Simulation summary

According to r2SCAN+rVV10, Na₃Fr₂Cl₅ in No. 71 has a formation energy per atom of -2.13 eV per atom.
According to r2SCAN meta-GGA, La₂SeF₄ in No. 166 has a hull distance of 0.0 meV atom⁻¹, a cohesive energy of 6.01 eV per atom and a density of 6.10 g/cm³.
At the r2SCAN meta-GGA level, Cu in Fm-3m (no spin) shows a formation energy per atom of 0.00 eV per atom.
At the r2SCAN meta-GGA level, CuNd₂KS₄ in No. 63 (at a temperature of 300 K) shows a frequency at 50% cumulative lattice thermal conductivity of 43 cm⁻¹ and a frequency at 90% cumulative lattice thermal conductivity of 100 cm⁻¹.
According to r2SCAN+U, ZnCu₂O₃ in No. 59 has a number of 3d electrons per copper atom in filled states of 9.2, a Cu 3d-band center vs. VBM (occupied states) of -3.54 eV, a number of 3d electrons per zinc atom in filled states of 9.9, a Zn 3d-band center vs. VBM (occupied states) of -4.91 eV, a number of 2p electrons per oxygen atom in filled states of 5.2 and an O 2p-band center vs. VBM (occupied states) of -3.33 eV.
According to r2SCAN+rVV10, Ac₂PrK₃Se₆ in No. 12 has a volume per atom of 33.0 A^3/atom.
At the r2SCAN meta-GGA level, In₉Au₂Y₃ in No. 71 shows a plasma frequency ω_p of 3.52 eV, a √⟨v_F²⟩ of 6.10 ×10⁵ m/s, a resistivity–mean free path product (ρλ) of 26.1 ×10⁻¹⁶ Ω m², an ω_p,min of 2.64 eV, a largest intraband plasma frequency of 3.96 eV and a resistivity scaling figure of merit ρλ for the best axis of 21.2 ×10⁻¹⁶ Ω m².
At the HSE06+D3(BJ) level, In₃Te₄ in No. 166 shows a theoretical energy gap of 0.00 eV.
At the DFT (PBEsol) level, Pd₃Si₂ in No. 166 shows a bulk modulus B of 172 GPa.
At the r2SCANh level, Sm₄Sr₃O₉ in No. 146 (remark: 4f moments left out) shows a net magnetic moment μ of 0.00 μB/atom.
At the r2SCAN meta-GGA level, CuFe₂Zr in No. 166 shows a density of 7.78 g/cm³, a ΔE vs. competing phases of 126 meV atom⁻¹, a cohesive energy of 4.77 eV per atom and a DOS at the Fermi level of 0.62 per eV per atom.
At the r2SCAN+rVV10 level, IrAgBr₆ in No. 12 shows an Ag-site V_zz of -2.01 ×10²¹ V/m².
At the r2SCAN meta-GGA level, Os₃K₂O₅Cl₇ in No. 15 shows an Os 5d partial density of states at the Fermi level per eV per Os atom of 0.31, an O 2p partial density of states at the Fermi level per eV per O atom of 0.095 and a Cl 3p partial density of states at the Fermi level per eV per Cl atom of 0.022.
According to HSEsol, Al₂CuO₄ spinel has a formation energy per atom of -2.50 eV per atom. Measurements on it find a formation enthalpy of -1823 kJ/mol, or -2.6984 eV/atom (298 K).
At the RS-DDH level, Zn4SSe3 in P3m1 (-0.5% biaxial strain in the (0001) plane) shows a theoretical energy gap of 2.66 eV.
At the r2SCAN meta-GGA level, Lu₃Si₂N₃O₄ in No. 119 shows a formation energy per atom of -2.42 eV per atom.
According to r2SCAN meta-GGA, Al₅₁Cr₇Ca₄ in No. 164 has a nearest-neighbour Cr–Al distance of 2.41 Å, an Al–Al nearest-neighbor distance of 2.64 Å and a nearest-neighbour Ca–Al distance of 3.13 Å.
According to PET-OMat-S (machine-learned potential), neutral antisite niobium on the nickel sublattice in NiRhNb₆ in No. 200 (32-atom supercell, elemental reference states) has a defect formation enthalpy ΔH_f of 0.53 eV.
At the r2SCAN meta-GGA level, NiY₃N in No. 63 shows a nearest-neighbour Y–N distance of 2.44 Å and a nearest-neighbour Y–Ni distance of 2.78 Å.
According to r2SCAN+rVV10, GdLiRb₂Cl₆ in No. 225 has a hull distance of 16 meV atom⁻¹, a cohesive energy of 4.00 eV per atom and a density of 3.33 g/cm³.
At the r2SCAN meta-GGA level, PtNi₂ in No. 1 shows a net magnetic moment μ of 0.65 μB/atom.
According to r2SCAN+U+rVV10, TlFe2Br6Cl2 in P-3 has an in-plane (ab) hole effective mass of 14 m₀ and a hole effective mass along [001] of 11 m₀.
At the DFT (PBEsol) level, a (112̄0)-oriented surface of NiCoRu₂ in No. 166 (d_slab = 7.8 Å) shows a net magnetic moment μ of 0.44 μB/atom.
At the r2SCAN+rVV10 shifted to the HSE06 gap level, Eu₂SiSe₄ in No. 11 shows a theoretical onset–gap separation (E_onset − E_gap) of 0.12 eV, a photon energy at which the direct absorption coefficient reaches 10 μm⁻¹ of 2.75 eV, an α at 589 nm (direct transitions only) of 4.1 per μm and an ideal solar conversion efficiency of a 0.5 micron thick PV cell without phonon-assisted absorption of 22.1 %.
According to HSE06 hybrid DFT, Os₃Mo in No. 59 ((100)-plane biaxial strain: +1.5%) has a volume per atom of 14.5 A^3/atom.
At the r2SCAN+U and HSE06 level, WHfCa₂O₆ in No. 14 shows a frequency of the highest polar LO mode of 726 cm⁻¹.
At the r2SCAN meta-GGA level, Ba₉Ge₄O in No. 87 shows a mean atoms-in-molecules (AIM) basin volume for Ba of 32.0 Å3, a mean atoms-in-molecules (AIM) basin volume for Ge of 51.0 Å3 and a mean atoms-in-molecules (AIM) basin volume for O of 16.6 Å3.
At the HSE06 + spin-orbit coupling level, holes in the valence band of Mg₂Si₅N₈ in No. 9 shows a maximum S²σ/τ at room temperature of 12 ×10¹⁰ W/(m K² s), a maximum S²σ/τ at 600 K of 20 ×10¹⁰ W/(m K² s) and a maximum S²σ/τ at 900 K of 21 ×10¹⁰ W/(m K² s).
According to r2SCAN meta-GGA, InMgBa₃ in No. 63 has an elastic tensor component C44 of 10.1 GPa, an elastic tensor component C55 of 8.8 GPa and an elastic tensor component C66 of 10.0 GPa.
According to an estimate of Ce³⁺'s light (r2SCAN+U ΔSCF and a learned potential's force constants, scaled to measurement), Ga₂Sr₃O₆ in No. 167 (site: Sr2) has an estimated Ce³⁺ 5d–4f photoluminescence (PL) energy of 2.80 eV.
At the r2SCAN meta-GGA level, Sc₅Si₂Te₂ in No. 64 shows a density of 4.61 g/cm³, a ΔE vs. competing phases of 1 meV atom⁻¹, a cohesive energy of 4.84 eV per atom and a DOS at the Fermi level of 0.61 per eV per atom.
According to r2SCAN meta-GGA, Pd₆MgAs in No. 123 has a perceptual lightness L* of 84, a CIELAB red-green coordinate a* of -1, a CIELAB b* of 0.00 and a CIELAB chroma C* of 1.